Simulation summary

We ran r²SCAN+U on Cr1 Fe1 O4 Zn1 in #74 and found that its conventional cell volume (Z = 4) is 295.1 Å³.